Simulation summary

DFT-HSE06 run on CsNaPdSb2 (Cmcm) finished: theoretical bandgap energy = 1.06 eV
DFT-HSE06 run on CuNiV4O12 (C2, #5) finished: theoretical bandgap energy = 3.36 eV
DFT-HSE06 run on C8H12CaN2O8 (P21/c, #14) finished: theoretical bandgap energy = 5.81 eV
HSE06+D3 run on AsNbO4 (P-1), sheet, 1 layer finished: theoretical bandgap energy = 4.33 eV